First-principles data

According to DFT-r2SCAN, Tb4Mg3Co2 (P2/m, monoclinic) has a density of states at the Fermi energy of 0.68 per eV per atom.
According to DFT-r2SCAN, FeTi3S6 (P-31c, trigonal) has a density of states at the Fermi energy of 0.12 per eV per atom.
At the DFT-r2SCAN level, NiPdGe2 (P2_1/m, monoclinic) shows a density of states at the Fermi energy of 0.35 per eV per atom.
At the DFT-r2SCAN level, ScRh2Zn (P4/mmm) shows a density of states at the Fermi energy of 0.35 per eV per atom.
At the DFT-r2SCAN level, MgZrCuAu (F-43m, cubic) shows a density of states at the Fermi energy of 0.41 per eV per atom.
At the DFT-r2SCAN level, Sr2Rh4InSn3 (P-4m2, tetragonal) shows a density of states at the Fermi energy of 0.49 per eV per atom.
At the DFT-r2SCAN level, LaPd5As2 (Immm) shows a density of states at the Fermi energy of 0.56 per eV per atom.
According to DFT-r2SCAN, Pt3In (P63/mmc) has a density of states at the Fermi energy of 0.83 per eV per atom.
At the DFT-r2SCAN level, Zr6C2ON3 (C2/m, monoclinic) shows a density of states at the Fermi energy of 0.23 per eV per atom.
According to DFT-r2SCAN, Zr6ZnAs2 (P-62m, hexagonal) has a density of states at the Fermi energy of 0.56 per eV per atom.
According to DFT-r2SCAN, ZrTi2Ni3PdAs4 (Pm, monoclinic) has a density of states at the Fermi energy of 0.18 per eV per atom.
According to DFT-r2SCAN, SrPdIn2Ge (I4mm, tetragonal) has a density of states at the Fermi energy of 0.34 per eV per atom.
According to DFT-r2SCAN, SnP3 (R-3m) has a density of states at the Fermi energy of 0.21 per eV per atom.
At the r²SCAN+U level, Sr3FeRhO7 (I4mm, tetragonal) shows a density of states at the Fermi energy of 0.21 per eV per atom.
According to DFT-r2SCAN, Cr3Pd12Au (P4/mmm, tetragonal) has a density of states at the Fermi energy of 1.36 per eV per atom.
At the r²SCAN+rVV10 level, MnTa3Te8 (R3m, rhombohedral) shows a density of states at the Fermi energy of 0.41 per eV per atom.
According to DFT-r2SCAN, Zr2BeAs (P2_1/m, monoclinic) has a density of states at the Fermi energy of 0.46 per eV per atom.
According to DFT-r2SCAN, Mn3NiRh2As3 (Amm2, orthorhombic) has a density of states at the Fermi energy of 0.41 per eV per atom.
According to DFT-r2SCAN, Mo8Cr (I4/mmm, tetragonal) has a density of states at the Fermi energy of 0.45 per eV per atom.
According to DFT-r2SCAN, ZrNi3Si2 (P6/mmm, hexagonal) has a density of states at the Fermi energy of 0.34 per eV per atom.
According to DFT-r2SCAN, SrPt4Ga6 (P-6m2, hexagonal) has a density of states at the Fermi energy of 0.38 per eV per atom.
According to DFT-r2SCAN, Ni2Zn11 (I-43m) has a density of states at the Fermi energy of 0.13 per eV per atom.
According to DFT-r2SCAN, Ba2Co2Ge2N (P-1, triclinic) has a density of states at the Fermi energy of 0.37 per eV per atom.
According to DFT-r2SCAN, ZrTiNi2 (R-3m) has a density of states at the Fermi energy of 0.59 per eV per atom.
At the DFT-r2SCAN level, LaScIr (Pnma) shows a density of states at the Fermi energy of 0.94 per eV per atom.
According to DFT-r2SCAN, Ba2Au3Sn4Bi (P-4m2, tetragonal) has a density of states at the Fermi energy of 0.34 per eV per atom.
According to DFT-r2SCAN, Sr2MgZn3Al4 (P-4m2, tetragonal) has a density of states at the Fermi energy of 0.42 per eV per atom.
At the DFT-r2SCAN level, Zr3Ir2Pd (Cmmm) shows a density of states at the Fermi energy of 0.74 per eV per atom.
According to DFT-r2SCAN, LaSnGe (Cmcm, orthorhombic) has a density of states at the Fermi energy of 0.46 per eV per atom.
At the DFT-r2SCAN level, La2MnRhSi4 (Amm2) shows a density of states at the Fermi energy of 0.43 per eV per atom.
At the DFT-r2SCAN level, MgAu5 (P-62m) shows a density of states at the Fermi energy of 0.26 per eV per atom.
According to DFT-r2SCAN, Mg8Ag6Zn (R-3) has a density of states at the Fermi energy of 0.43 per eV per atom.